First-principles data

With r²SCAN, we obtain for monoclinic Ag3Cl2F6V (space group C2/m) an electric field gradient (EFG) V_zz at vanadium nuclei of -2.43 ×10²¹ V/m², an asymmetry parameter η of the V EFG tensor of 0.18, a magnitude of the V quadrupole coupling constant of 3.05 MHz, a highest NQR transition frequency for V of 0.652 MHz, an electric field gradient (EFG) V_zz at chlorine nuclei of 8.68 ×10²¹ V/m² and an asymmetry parameter η of the Cl EFG tensor of 0.75.